Simulation summary

formula; space group; functional; cell volume [Å³]; number of formula units Z; volume per atom [Å³]
MoAl3; P63/mmc; DFT (PBEsol); 119.2; 2; 14.90
tetragonal Ru2Si2Yb; I4/mmm; DFT (PBEsol); 162.4; 2; 16.24